compound	space group	system	method	remark	result
cubic strontium magnesium tungstate	-	n-type carriers	r²SCAN with spin–orbit coupling	-	maximum PF/τ at room temperature 34 ×10¹⁰ W/(m K² s); maximum PF/τ at 600 K 57 ×10¹⁰ W/(m K² s); maximum PF/τ at 900 K 66 ×10¹⁰ W/(m K² s)
BaSrZnP2	Cmc21	electrons	r²SCAN with spin–orbit coupling	The undoped crystal's own electrons and holes change the coefficient by 10 μV/K or more up to 10¹⁸ per cm³ at 900 K, and the second set's often at heavier doping and lower temperature too. Those values hang on the gap, and on giving electrons and holes the same relaxation time. r2SCAN usually makes a gap too narrow. HSE06 gives these bands a gap of 1.28 eV	maximum PF/τ at room temperature 4.0 ×10¹⁰ W/(m K² s); maximum PF/τ at 600 K 12 ×10¹⁰ W/(m K² s); maximum PF/τ at 900 K 21 ×10¹⁰ W/(m K² s)
BiCu2AlSe4	I-42m	n-type carriers	r²SCAN with spin–orbit coupling	The undoped crystal's own electrons and holes change the coefficient by 10 μV/K or more up to 10¹⁹ per cm³ at 300 K, up to 10²⁰ at 600 K and up to 10²⁰ at 900 K, and the second set's often at heavier doping and lower temperature too. Those values, of which some even have their sign reversed, hang on the gap, and on giving electrons and holes the same relaxation time. r2SCAN usually makes a gap too narrow. HSE06 gives these bands a gap of 0.38 eV	maximum PF/τ at room temperature 3.8 ×10¹⁰ W/(m K² s); maximum PF/τ at 600 K 13 ×10¹⁰ W/(m K² s); maximum PF/τ at 900 K 22 ×10¹⁰ W/(m K² s)
RbNbB2O6	Pmn21	holes	r²SCAN with spin–orbit coupling	-	maximum PF/τ at room temperature 20 ×10¹⁰ W/(m K² s); maximum PF/τ at 600 K 31 ×10¹⁰ W/(m K² s); maximum PF/τ at 900 K 36 ×10¹⁰ W/(m K² s)
BaLaGaS4	P21/m	holes	HSE06 with spin–orbit coupling	-	maximum PF/τ at room temperature 9.6 ×10¹⁰ W/(m K² s); maximum PF/τ at 600 K 21 ×10¹⁰ W/(m K² s); maximum PF/τ at 900 K 30 ×10¹⁰ W/(m K² s)
CaAu2SnS4	I222	holes	r²SCAN with spin–orbit coupling	-	maximum PF/τ at room temperature 4.1 ×10¹⁰ W/(m K² s); maximum PF/τ at 600 K 11 ×10¹⁰ W/(m K² s); maximum PF/τ at 900 K 18 ×10¹⁰ W/(m K² s)
HfPtSi	Pnma	holes	HSE06 with spin–orbit coupling	-	maximum PF/τ at room temperature 13 ×10¹⁰ W/(m K² s); maximum PF/τ at 600 K 20 ×10¹⁰ W/(m K² s); maximum PF/τ at 900 K 20 ×10¹⁰ W/(m K² s)
Sr3LaP3	P213	n-type carriers	HSE06 with spin–orbit coupling	-	maximum PF/τ at room temperature with a Seebeck coefficient of at least 100 μV/K in magnitude 12 ×10¹⁰ W/(m K² s)